Simulation summary

## Ti2Ga (space group Cmcm)
PET-MAD-S 1.6 (machine-learned potential) results
volume of the unit cell: 192.8 Å³
number of atoms in the cell: 12
volume per atom: 16.07 Å³

## As (space group Pm-3m, no. 221)
PBE+D3(BJ) results
volume of the unit cell: 19.65 Å³
number of atoms in the cell: 1
volume per atom: 19.65 Å³

## Ga1 Ge1 S1 Sb1 (space group P3m1, no. 156)
SevenNet-0+D3(BJ) (machine-learned potential) results
volume of the unit cell (4 atoms): 96.89 Å³

## La3 Li4 Lu1 O4 (space group I4mm, no. 107)
DFT-PBEsol results
volume of the unit cell (24 atoms): 551.2 Å³

## Cd1 Pb2 S4 Sn1 (space group Pmm2, no. 25)
DFT-PBEsol results
volume of the unit cell: 189.5 Å³
number of formula units Z: 1

## Ba2 Hf1 O4 (space group I4/mmm, no. 139)
r²SCAN+U results
volume of the unit cell: 234.1 Å³
number of formula units Z: 2

## simple cubic Bi
PET-OMat-S (machine-learned potential) results
volume of the unit cell (1 atom): 35.29 Å³

## chalcopyrite CuAlSe2 (space group I-42d, no. 122)
B3LYP results
volume of the unit cell: 366.6 Å³
number of formula units Z: 4

## C2 N1 Ta4 (space group R-3m, no. 166)
DFT-r2SCAN results
volume of the unit cell (hexagonal axes): 256.4 Å³
number of formula units Z: 3

## Bi1 La3 N1 (space group P63/mmc, no. 194)
r²SCAN+rVV10 results
volume of the unit cell: 264.9 Å³
number of formula units Z: 2

## Br2 I3 Ta1 (space group P-62c, no. 190)
optB86b-vdW results
volume of the unit cell: 503.6 Å³
number of formula units Z: 2

## Co1 Os3 (space group P-6m2, no. 187)
DFT-r2SCAN results
volume of the unit cell: 53.44 Å³
number of formula units Z: 1

## LiLa2AuO2Se2 (space group P-4m2)
r²SCAN+D4 results
volume of the unit cell (Z = 1): 153.1 Å³

## Al1 B1 In2 N4 (space group R3m, no. 160)
DFT-r2SCAN results
volume of the unit cell (hexagonal axes): 284.2 Å³
number of formula units Z: 3

## Al1 Pd2 (space group I4/mmm, no. 139)
MACE-MPA-0 (machine-learned potential) results
volume of the unit cell (6 atoms): 89.10 Å³
volume per atom: 14.85 Å³

## Sr5Rh19P12 (space group P-62m)
DFT-r2SCAN results
volume of the unit cell (Z = 1): 557.3 Å³